crystal; space group; theory; unit cell volume (24 atoms) [Å³]
monoclinic CdZn₅STe₅; Cm, #8; DFT-HSE06; 680.2